## Eu2RhCuIn4 in Amm2
r2SCAN results
local magnetic moment on Rh: -0.11 μB

## Zn₃Mn₅O₈ in R-3m, rhombohedral
r²SCAN+U results
volume: 10.5 A^3/atom

## TaVWSi₆ in Fmm2, orthorhombic, (010) facet, film 11.9 angstroms in thickness
PBEsol results
surface energy: 2.37 J m⁻²

## BaSrRh₂Sn₂ in P4mm, tetragonal
r2SCAN results
density: 6.67 g/cm³

## K2PbMnI6 in R-3
r²SCAN+U+rVV10 results
ab-plane hole mass: 3.5 m_e
effective mass of holes in the c direction: 2.9 m_e

## Sc₄Hf₃ZrFe₁₆ in Cmm2, orthorhombic
r2SCAN results
modulus of rigidity (G): 84 GPa
Young modulus: 209 GPa

## CdCoPu2O8 in Cmmm
r²SCAN+U results
effective mass of holes in the c direction: 2.3 m_e
hole eff. mass (b direction): 12 m_e

## CrB-type VB in Cmcm, orthorhombic
PBEsol results
heat of formation: -0.91 eV/atom
measured: formation enthalpy = -138.49 kJ/mol, or -0.71768 eV/atom (298 K)

## Fe₃CrV₄O₁₆ in C2, monoclinic
a learned potential, harmonic, on a structure that the potential relaxed and DFT didn't results
MLIP-predicted lowest ω_opt(Γ) (< 0 if imaginary): 70 cm-1
maximum phonon frequency at Γ from a machine-learned interatomic potential (no NAC): 947 cm-1
phonon ω_min over cell-doubling q (ML potential, < 0 if imaginary): 57 cm-1
wavenumber of the largest imaginary mode from a machine-learned force field (written as negative, 0 if absent): 0 cm-1
phonon ω_max (MLIP): 1025 cm-1
MLIP-predicted mean phonon wavenumber: 401 cm-1

## CaCe₂B₂N₄ in Immm, orthorhombic
r2SCAN results
density: 5.74 g/cm³
energy relative to competing phases: 15 meV atom⁻¹
cohesive energy per atom: 6.09 eV/atom

## SrUS₂F in P4/nmm, tetragonal
r2SCAN results
net spin moment: 0.00 μ_B/atom

## YScZnIn in P-43m, cubic
r2SCAN results
heat of formation: -0.49 eV/atom

## Nd2Tb4O8(O2) in C2/m
r2SCAN results
heat of formation: -3.53 eV/atom

## BaMnO3 in P63cm, at 300 K
r²SCAN+U results
cutoff frequency for 50% of the phonon heat transport: 234 cm-1
cutoff frequency for 90% of the phonon heat transport: 421 cm-1

## YTaN₂ in Pnma, orthorhombic
r2SCAN results
DOS(EF) (with SOC): 0.10 per eV per atom
cohesive energy including spin-orbit coupling: 6.92 eV/atom

## TlAlPAs in I41md, on the lattice of ScAlPAs
PBEsol results
electronic DOS in a window of about ±0.2 eV centered on the Fermi energy: 0.388 states/eV per atom

## Fe₃Te₄ in R-3, rhombohedral, P(Te) (3-fold site), sublattice concentration 1/16
PBEsol+DMFT results
maximum PM-phase persistent d-shell moment: 1.635 μB
largest instantaneous d-electron local moment: 2.300 μB

## Ti4N3 in R-3m
r2SCAN results
heat of formation: -1.75 eV/atom

## Cs₂Sr₂NpS₆ in C2/m, monoclinic
HSE06 results
calculated E_gap: 1.78 eV

## Y₂Co₇B₃ in P6/mmm, hexagonal
r2SCAN results
density: 7.48 g/cm³

## Hf₂Cr₃Mn in R-3m, rhombohedral, under uniaxial strain of +3.6% in the [11-20] direction
r2SCAN results
⟨ε⊥⟩: -1.125 %

## IrZn8 in I4/mmm
r2SCAN results
heat of formation: -0.09 eV/atom

## CuAgAl2S2Te2 in P1, P1 order with 67% unlike pairs
PBEsol results
calculated E_gap: 1.21 eV

## WMo2Re in Fm-3m, (311) surface
r2SCAN results
surface energy: 3.42 J m⁻²